DFT results

Task: estimate the r2SCAN+rVV10, harmonic result for NaCd2InTe4 (space group I-42m, #121).
Answer: lowest optical phonon at Γ (negative if imaginary) by r2SCAN 30 cm⁻¹, highest phonon at Γ without the LO shift by r2SCAN 189 cm⁻¹, lowest phonon among the waves that double the cell (negative if imaginary) by r2SCAN 23 cm⁻¹, most imaginary phonon (negative, or 0 if there is none) by r2SCAN 0 cm⁻¹, top of the phonon spectrum by r2SCAN 198 cm⁻¹ and mean phonon frequency by r2SCAN 107 cm⁻¹